Computed values

formula	symmetry	theory	remark	result
Rh	Fm-3m	PBE	-	cell volume V 56.16 Å³; number of atoms in the cell 4
ordered Bi₂Se₁.₅S₁.₅	R3m, no. 160	HSE06+D3	-	cell volume V (hexagonal axes, 30 atoms) 782.1 Å³; volume per atom 26.07 Å³
CsCrFe₄O₇	Cmc2₁, no. 36	PBE+U	-	cell volume V (52 atoms) 689.0 Å³
pyrite-type SiO₂	Pa3̄, no. 205	r2SCAN	-	cell volume V (Z = 4) 87.79 Å³
fluorite-type PtAl₂	Fm3̄m, no. 225	BEEF-vdW	-	cell volume V (Z = 4) 211.6 Å³
CsSrBr₃	Pnma, no. 62	r2SCAN	-	cell volume V 784.3 Å³; number of atoms in the cell 20; volume per atom 39.22 Å³
HfZrAsN	R3m, no. 160	PET-OMAD-S (machine-learned potential)	-	cell volume V (hexagonal axes, 12 atoms) 182.9 Å³
PtCuAgSb	F4̄3m, no. 216	AM05	-	cell volume V (Z = 4) 263.6 Å³; volume per atom 16.47 Å³
Ce2Ni5C3	P4/mbm	r2SCAN	-	cell volume V (20 atoms) 267.6 Å³; volume per atom 13.38 Å³
Zr₂PtNiGe₄	Pm, no. 6	MACE-MPA-0 (machine-learned potential)	doubtful: it relaxed to a cell whose proportions differ from the given one's by over 8%	cell volume V (Z = 1) 143.9 Å³
AlGa₃P₂Bi₂	C2, no. 5	PET-MAD-S 1.6 (machine-learned potential)	-	cell volume V (16 atoms) 406.9 Å³; volume per atom 25.43 Å³
CdHg₃Zn₂Te₆	P1, no. 1	PET-MAD-S 1.6 (machine-learned potential)	-	cell volume V (12 atoms) 394.7 Å³